1. Sr3YIrO6 [R-3c]: r²SCAN temperature coefficient of the valence band edge at 300 K (fixed lattice) 0.41 meV/K, ZPR_v at fixed lattice constants 271 meV, fixed-lattice ΔE_VBM(300 K) 331 meV
2. kyawthuite (BiSbO4) [C2/c]: r²SCAN temperature coefficient of the valence band edge at 300 K (fixed lattice) 0.44 meV/K, ZPR_v at fixed lattice constants 242 meV, fixed-lattice ΔE_VBM(300 K) 321 meV
3. trigonal Ag2AlGaO4 [P-3m1, no. 164]: r²SCAN temperature coefficient of the conduction band edge at 300 K (fixed lattice) -0.21 meV/K, CBM ZPR (fixed lattice) -89 meV, CB edge energy shift ΔEc at 300 K excluding lattice expansion -129 meV